Calculated properties

According to r²SCAN, MgPb7S8 [C2/m, No. 12] has a volume of the conventional unit cell (Z = 2) of 820.2 Å³ and a volume per atom of 25.63 Å³.
At the PET-OMat-S (machine-learned potential) level, GaAl3Sb4 [P3m1] shows a volume of the conventional unit cell of 241.6 Å³ and a number of formula units Z of 1.
At the PBEsol level, BaHg2Si2Se7 [Pc, No. 7] shows a volume of the conventional unit cell of 694.9 Å³ and a number of formula units Z of 2.
According to r2SCANh, Cu4ZrTe4 [I-42m, No. 121] has a volume of the conventional unit cell (Z = 2) of 449.6 Å³.
According to B3LYP, Zn2MoO4(SeO3) [P21] (remark: it relaxed far from the starting structure) has a volume of the conventional unit cell (22 atoms) of 362.3 Å³.
At the PBEsol level, Nb3Ru2Mo3 [Immm] shows a volume of the conventional unit cell (Z = 2) of 250.3 Å³.
At the r²SCAN level, Zn2Al2O5 [P63/mmc, No. 194] shows a volume of the conventional unit cell (Z = 2) of 203.9 Å³ and a volume per atom of 11.33 Å³.
According to LDA, In2BiAs [I-42d] has a volume of the conventional unit cell of 502.1 Å³ and a number of formula units Z of 4.
At the LDA level, zinc silicate [I-42m, No. 121] shows a volume of the conventional unit cell (Z = 2) of 165.3 Å³.
According to RPBE, GeSi3 [P3m1] has a volume of the conventional unit cell of 260.2 Å³ and a number of formula units Z of 3.
According to MS2, NiIn2 [Fm-3m] has a volume of the conventional unit cell of 229.9 Å³ and a number of atoms in the cell of 12.
According to PBE, CdZn5O6 [Cm, No. 8] has a volume of the conventional unit cell of 307.6 Å³ and a number of atoms in the cell of 24.